{"compound": "Rh3Bi2S2", "space_group": "R-3m, No. 166", "system": "Mn_Rh, 1 in 12", "method": "DFT (PBEsol)", "ΔE_sub [eV]": 0.33}
{"compound": "Ag5In", "space_group": "R32", "system": "Cd substituting for In, 1 in 4", "method": "TM", "remark": "doubtful: it includes the strain energy of another functional's geometry", "ΔE_sub [eV]": 0.10}